Simulation summary

Formula & Space group & System & Theory & Remark & Result \\
\hline
polar orthorhombic ZrO2 & - & In incorporated on the Zr sublattice & r2SCAN with HSE06 band edges & further charges may be stable & zero-phonon energy for electron capture at a centre of charge 0 4.70 eV; Franck-Condon shift d_FC for capture of an electron by a center of charge 0 1.07 eV; average phonon energy ⟨ħω⟩ for electron trapping at a defect of charge 0 53 meV; lower bound on the electron–phonon coupling strength (Huang–Rhys S) for electron capture at defect charge 0 20.2; classical nonradiative multiphonon (NMP) barrier for electron capture in charge state 0 3.08 eV; emission peak energy for radiative electron capture in charge state 0 3.63 eV \\
InZn3CuS5 & P1 & S vacancy, on the 1a site, fractional coordinates 0.37, 0.2, 0.4 & r2SCAN with HSE06 band edges & further charges may be stable & zero-phonon transition energy for hole capture by the q = +1 defect 1.40 eV; classical barrier height E_b for nonradiative h⁺ capture at q = +1 0.02 eV \\
Mg2ZnP2 & P3m1 & interstitial P & r2SCAN with HSE06 band edges & - & zero-phonon transition energy for hole capture by the q = 0 defect 0.84 eV; reorganisation energy λ for hole capture by a centre of charge 0 0.81 eV \\
GaKH4 & Pnma & Sr incorporated on the K sublattice & r2SCAN with HSE06 band edges & - & zero-phonon transition energy for hole capture by the q = -1 defect 4.60 eV; reorganisation energy λ for hole capture by a centre of charge -1 1.67 eV; PL band maximum ħω_max for radiative capture of a VBM hole in charge state -1 2.93 eV; emission FWHM at 300 K for hole capture in charge state -1 0.83 eV \\
AlYF6 & Fm-3m & Al-on-Y antisite defect & r2SCAN with HSE06 band edges & further charges may be stable & zero-phonon energy for electron capture at a centre of charge +1 6.80 eV; Franck-Condon shift d_FC for capture of an electron by a center of charge +1 3.16 eV; average phonon energy ⟨ħω⟩ for electron trapping at a defect of charge +1 53 meV; lower bound on the electron–phonon coupling strength (Huang–Rhys S) for electron capture at defect charge +1 59.8; classical nonradiative multiphonon (NMP) barrier for electron capture in charge state +1 1.05 eV; emission peak energy for radiative electron capture in charge state +1 3.64 eV \\
Janus SnSeS & P3m1 & Sn vacancy & r2SCAN+rVV10 with HSE06 band edges & - & zero-phonon energy for electron capture at a centre of charge +1 0.95 eV; Franck-Condon shift d_FC for capture of an electron by a center of charge +1 0.64 eV; average phonon energy ⟨ħω⟩ for electron trapping at a defect of charge +1 24 meV; lower bound on the electron–phonon coupling strength (Huang–Rhys S) for electron capture at defect charge +1 27.1; classical nonradiative multiphonon (NMP) barrier for electron capture in charge state +1 0.04 eV \\
tetragonal LaOF & P4/nmm & La vacancy & r2SCAN with HSE06 band edges & - & zero-phonon energy for electron capture at a centre of charge -2 4.42 eV; Franck-Condon shift d_FC for capture of an electron by a center of charge -2 1.39 eV; average phonon energy ⟨ħω⟩ for electron trapping at a defect of charge -2 41 meV; lower bound on the electron–phonon coupling strength (Huang–Rhys S) for electron capture at defect charge -2 34.1; classical nonradiative multiphonon (NMP) barrier for electron capture in charge state -2 1.66 eV; emission peak energy for radiative electron capture in charge state -2 3.03 eV \\
YOF & P2_1/c & F vacancy & r2SCAN with HSE06 band edges & further charges may be stable & zero-phonon transition energy for hole capture by the q = 0 defect 4.30 eV; reorganisation energy λ for hole capture by a centre of charge 0 1.36 eV; ⟨ħω⟩ (h⁺ capture, initial q = 0) 42 meV; lower bound to the Huang-Rhys S factor for hole capture at a centre in charge state 0 32.7; PL band maximum ħω_max for radiative capture of a VBM hole in charge state 0 2.94 eV \\
ThK2SeS2 & C2/m & Nb incorporated on the Th sublattice & r2SCAN+rVV10 with HSE06 band edges & - & zero-phonon transition energy for hole capture by the q = 0 defect 1.94 eV; reorganisation energy λ for hole capture by a centre of charge 0 0.43 eV; ⟨ħω⟩ (h⁺ capture, initial q = 0) 32 meV; lower bound to the Huang-Rhys S factor for hole capture at a centre in charge state 0 13.3; classical barrier height E_b for nonradiative h⁺ capture at q = 0 1.32 eV; PL band maximum ħω_max for radiative capture of a VBM hole in charge state 0 1.51 eV \\
Mg6ZrO8 & Fm-3m & interstitial Mg & r2SCAN with HSE06 band edges & further charges may be stable; The perfect crystal gains by a distortion that a defect or a carrier set off in another calculation, so it is probably unstable at 0 K, and these numbers are for the undistorted form & zero-phonon transition energy for hole capture by the q = +1 defect 4.74 eV; reorganisation energy λ for hole capture by a centre of charge +1 1.17 eV; ⟨ħω⟩ (h⁺ capture, initial q = +1) 76 meV; lower bound to the Huang-Rhys S factor for hole capture at a centre in charge state +1 15.4; classical barrier height E_b for nonradiative h⁺ capture at q = +1 2.72 eV; PL band maximum ħω_max for radiative capture of a VBM hole in charge state +1 3.57 eV \\
Sc3GaO6 & R-3 & Sc vacancy & r2SCAN with HSE06 band edges & - & zero-phonon energy for electron capture at a centre of charge -2 4.16 eV; Franck-Condon shift d_FC for capture of an electron by a center of charge -2 1.11 eV; average phonon energy ⟨ħω⟩ for electron trapping at a defect of charge -2 61 meV; lower bound on the electron–phonon coupling strength (Huang–Rhys S) for electron capture at defect charge -2 18.3; classical nonradiative multiphonon (NMP) barrier for electron capture in charge state -2 2.08 eV; emission peak energy for radiative electron capture in charge state -2 3.05 eV \\
In2SrS4 & Fddd & In-on-Sr antisite defect, on the 16f position with (x, y, z) = (0.12, 0.37, 0.12) & r2SCAN+rVV10 with HSE06 band edges & - & zero-phonon energy for electron capture at a centre of charge +1 1.75 eV; Franck-Condon shift d_FC for capture of an electron by a center of charge +1 0.50 eV; average phonon energy ⟨ħω⟩ for electron trapping at a defect of charge +1 26 meV; lower bound on the electron–phonon coupling strength (Huang–Rhys S) for electron capture at defect charge +1 19.5; classical nonradiative multiphonon (NMP) barrier for electron capture in charge state +1 0.77 eV; emission peak energy for radiative electron capture in charge state +1 1.25 eV \\
MgCu2O4 & I4_1/a & O interstitial & r2SCAN with HSE06 band edges & - & zero-phonon energy for electron capture at a centre of charge +1 1.15 eV; Franck-Condon shift d_FC for capture of an electron by a center of charge +1 0.68 eV; emission peak energy for radiative electron capture in charge state +1 0.47 eV; emission FWHM at 300 K for electron capture in charge state +1 0.47 eV \\
alpha-Li3BO3 & - & Be incorporated on the B sublattice & r2SCAN with HSE06 band edges & further charges may be stable & zero-phonon energy for electron capture at a centre of charge 0 4.80 eV; Franck-Condon shift d_FC for capture of an electron by a center of charge 0 1.55 eV; average phonon energy ⟨ħω⟩ for electron trapping at a defect of charge 0 82 meV; lower bound on the electron–phonon coupling strength (Huang–Rhys S) for electron capture at defect charge 0 18.9; classical nonradiative multiphonon (NMP) barrier for electron capture in charge state 0 1.71 eV; emission peak energy for radiative electron capture in charge state 0 3.26 eV \\
alpha-Si3N4 & P31c & interstitial Si & r2SCAN with HSE06 band edges & - & zero-phonon energy for electron capture at a centre of charge +2 3.29 eV; Franck-Condon shift d_FC for capture of an electron by a center of charge +2 0.80 eV; average phonon energy ⟨ħω⟩ for electron trapping at a defect of charge +2 70 meV; lower bound on the electron–phonon coupling strength (Huang–Rhys S) for electron capture at defect charge +2 11.3; classical nonradiative multiphonon (NMP) barrier for electron capture in charge state +2 1.95 eV; emission peak energy for radiative electron capture in charge state +2 2.50 eV \\
OI-HfO2 & - & C incorporated on the O sublattice, on the 8c site with fractional coordinates (0.13, 0.71, 0.37) & r2SCAN with HSE06 band edges & - & zero-phonon energy for electron capture at a centre of charge +3 3.14 eV; Franck-Condon shift d_FC for capture of an electron by a center of charge +3 1.10 eV; emission peak energy for radiative electron capture in charge state +3 2.04 eV; emission FWHM at 300 K for electron capture in charge state +3 0.75 eV \\
KAu(IO3)4 & C2 & K vacancy & r2SCAN with HSE06 band edges & further charges may be stable & zero-phonon energy for electron capture at a centre of charge 0 2.50 eV; Franck-Condon shift d_FC for capture of an electron by a center of charge 0 1.41 eV; average phonon energy ⟨ħω⟩ for electron trapping at a defect of charge 0 47 meV; lower bound on the electron–phonon coupling strength (Huang–Rhys S) for electron capture at defect charge 0 30.0; classical nonradiative multiphonon (NMP) barrier for electron capture in charge state 0 0.21 eV; emission peak energy for radiative electron capture in charge state 0 1.09 eV \\
CuLi2NaBr4 & I-42m & Cu-on-Li antisite defect & r2SCAN+rVV10 with HSE06 band edges & - & zero-phonon energy for electron capture at a centre of charge +1 3.17 eV; Franck-Condon shift d_FC for capture of an electron by a center of charge +1 0.19 eV; emission peak energy for radiative electron capture in charge state +1 2.98 eV; emission FWHM at 300 K for electron capture in charge state +1 0.23 eV \\
Zr6SrO2F22 & P6_3mc & Nb incorporated on the Zr sublattice, on the 6c site with fractional coordinates (0.17, 0.83, 0.38) & r2SCAN with HSE06 band edges & The perfect crystal gains by a distortion that a defect or a carrier set off in another calculation, so it is probably unstable at 0 K, and these numbers are for the undistorted form & zero-phonon transition energy for hole capture by the q = 0 defect 4.34 eV; reorganisation energy λ for hole capture by a centre of charge 0 1.32 eV; ⟨ħω⟩ (h⁺ capture, initial q = 0) 68 meV; lower bound to the Huang-Rhys S factor for hole capture at a centre in charge state 0 19.4; PL band maximum ħω_max for radiative capture of a VBM hole in charge state 0 3.02 eV \\
elpasolite ErNaCs2Cl6 & - & Ho incorporated on the Na sublattice & r2SCAN+rVV10 with HSE06 band edges & - & zero-phonon transition energy for hole capture by the q = +1 defect 4.96 eV; reorganisation energy λ for hole capture by a centre of charge +1 0.65 eV; ⟨ħω⟩ (h⁺ capture, initial q = +1) 34 meV; lower bound to the Huang-Rhys S factor for hole capture at a centre in charge state +1 19.2; classical barrier height E_b for nonradiative h⁺ capture at q = +1 7.16 eV; PL band maximum ħω_max for radiative capture of a VBM hole in charge state +1 4.31 eV \\
zinc-blende InP & F-43m & N interstitial & r2SCAN+rVV10 with HSE06 band edges & - & zero-phonon energy for electron capture at a centre of charge +1 0.78 eV; Franck-Condon shift d_FC for capture of an electron by a center of charge +1 0.48 eV \\
Nb2Bi2SrO9 & Cmc2_1 & Bi vacancy & r2SCAN with HSE06 band edges & - & zero-phonon energy for electron capture at a centre of charge +2 2.36 eV \\
Ruddlesden-Popper TiSr2O4 & I4/mmm & Li incorporated on the Sr sublattice & r2SCAN with HSE06 band edges & - & zero-phonon energy for electron capture at a centre of charge 0 2.76 eV; average phonon energy ⟨ħω⟩ for electron trapping at a defect of charge 0 54 meV; lower bound on the electron–phonon coupling strength (Huang–Rhys S) for electron capture at defect charge 0 21.4; classical nonradiative multiphonon (NMP) barrier for electron capture in charge state 0 0.56 eV; emission peak energy for radiative electron capture in charge state 0 1.61 eV \\
cubic In2O3 & - & Mo incorporated on the In sublattice, crystallographic site 24d, x/a = 0.28, y/b = 0, z/c = 0.25 & DD-RSH-CAM & further charges may be stable & zero-phonon transition energy for hole capture by the q = +2 defect 2.10 eV; reorganisation energy λ for hole capture by a centre of charge +2 1.00 eV; ⟨ħω⟩ (h⁺ capture, initial q = +2) 74 meV; lower bound to the Huang-Rhys S factor for hole capture at a centre in charge state +2 13.5; classical barrier height E_b for nonradiative h⁺ capture at q = +2 0.30 eV; PL band maximum ħω_max for radiative capture of a VBM hole in charge state +2 1.09 eV \\
Li2OHI & Pnma & I vacancy & r2SCAN with HSE06 band edges & - & zero-phonon transition energy for hole capture by the q = 0 defect 3.90 eV; reorganisation energy λ for hole capture by a centre of charge 0 1.02 eV; ⟨ħω⟩ (h⁺ capture, initial q = 0) 48 meV; classical barrier height E_b for nonradiative h⁺ capture at q = 0 2.04 eV; PL band maximum ħω_max for radiative capture of a VBM hole in charge state 0 2.88 eV; emission FWHM at 300 K for hole capture in charge state 0 0.61 eV \\
BeCN2 & I-42d & Sc incorporated on the Be sublattice & r2SCAN with HSE06 band edges & - & zero-phonon transition energy for hole capture by the q = -1 defect 3.51 eV; reorganisation energy λ for hole capture by a centre of charge -1 1.25 eV; ⟨ħω⟩ (h⁺ capture, initial q = -1) 104 meV; lower bound to the Huang-Rhys S factor for hole capture at a centre in charge state -1 12.0; classical barrier height E_b for nonradiative h⁺ capture at q = -1 1.02 eV; PL band maximum ħω_max for radiative capture of a VBM hole in charge state -1 2.26 eV \\
Ca4PdN2 & Cmcm & N vacancy & r2SCAN with HSE06 band edges & further charges may be stable & zero-phonon energy for electron capture at a centre of charge +2 0.44 eV; Franck-Condon shift d_FC for capture of an electron by a center of charge +2 0.10 eV; emission peak energy for radiative electron capture in charge state +2 0.34 eV; emission FWHM at 300 K for electron capture in charge state +2 0.17 eV \\
ZrNBr & R-3m & Zr interstitial & r2SCAN+rVV10 with HSE06 band edges & further charges may be stable & zero-phonon energy for electron capture at a centre of charge +4 1.48 eV; Franck-Condon shift d_FC for capture of an electron by a center of charge +4 0.28 eV; average phonon energy ⟨ħω⟩ for electron trapping at a defect of charge +4 27 meV; lower bound on the electron–phonon coupling strength (Huang–Rhys S) for electron capture at defect charge +4 10.2; classical nonradiative multiphonon (NMP) barrier for electron capture in charge state +4 1.31 eV; emission peak energy for radiative electron capture in charge state +4 1.20 eV \\
Sn2MgO5 & Cmcm & Ce incorporated on the Mg sublattice & r2SCAN with HSE06 band edges & further charges may be stable & zero-phonon transition energy for hole capture by the q = +1 defect 2.78 eV; reorganisation energy λ for hole capture by a centre of charge +1 0.70 eV; ⟨ħω⟩ (h⁺ capture, initial q = +1) 76 meV; PL band maximum ħω_max for radiative capture of a VBM hole in charge state +1 2.08 eV \\
Nb2O13Se4 & Pc & Mo incorporated on the Nb sublattice, on the 2a site, fractional coordinates 0, 0.0, 0 & r2SCAN with HSE06 band edges & - & zero-phonon transition energy for hole capture by the q = 0 defect 2.06 eV; reorganisation energy λ for hole capture by a centre of charge 0 0.86 eV; ⟨ħω⟩ (h⁺ capture, initial q = 0) 86 meV; lower bound to the Huang-Rhys S factor for hole capture at a centre in charge state 0 10.0; classical barrier height E_b for nonradiative h⁺ capture at q = 0 0.41 eV; PL band maximum ħω_max for radiative capture of a VBM hole in charge state 0 1.20 eV \\
WMoSe4 & Cmm2 & Se on W's site & r2SCAN+rVV10 with HSE06 band edges & further charges may be stable & zero-phonon energy for electron capture at a centre of charge 0 0.77 eV; Franck-Condon shift d_FC for capture of an electron by a center of charge 0 0.14 eV; average phonon energy ⟨ħω⟩ for electron trapping at a defect of charge 0 14 meV; classical nonradiative multiphonon (NMP) barrier for electron capture in charge state 0 0.75 eV; emission peak energy for radiative electron capture in charge state 0 0.64 eV; emission FWHM at 300 K for electron capture in charge state 0 0.20 eV \\
marcasite FeS2 & Pnnm & P on S's site & r2SCAN with HSE06 band edges & further charges may be stable & zero-phonon energy for electron capture at a centre of charge 0 1.23 eV; Franck-Condon shift d_FC for capture of an electron by a center of charge 0 0.31 eV; average phonon energy ⟨ħω⟩ for electron trapping at a defect of charge 0 40 meV; lower bound on the electron–phonon coupling strength (Huang–Rhys S) for electron capture at defect charge 0 7.7; classical nonradiative multiphonon (NMP) barrier for electron capture in charge state 0 0.70 eV; emission peak energy for radiative electron capture in charge state 0 0.93 eV \\